Task: estimate the r²SCAN+rVV10, from the Fermi surface result for LaIrCl in P-3m1.
Answer: mean plasma frequency 0.99 eV

Task: estimate the r²SCAN+rVV10, from the Fermi surface result for BiTiSe2 in R-3m.
Answer: mean plasma frequency 4.35 eV